DFT results

| Crystal | Space group | Functional | Position of the reflectivity dip [nm] | dip reflectivity R_dip [%] |
|---|---|---|---|---|
| copper gold silicide (CuAuSi₂) | P2/m | r2SCAN meta-GGA | 540 | 44 |